Calculated properties

Within r2SCAN+rVV10, tetragonal La3RuSbSiO2Cl (P4/nmm) is found to have a weighted surface energy γ̄ (Wulff shape) of 0.81 J/m², a Wulff area fraction of the main facet family of 53 %, a flatness of the crystal's equilibrium form of 2.73, an elongation of the crystal's equilibrium form of 1, an ECS sphericity of 0.79 and a formation energy E_f of 5 nm NPs of -2.281 eV per atom.